hybrid DFT (HSE06) run on claudetite II (As2O3) (space group P21/c) finished: calculated band gap = 4.51 eV; vs observed: band gap = 4.0 eV (monoclinic)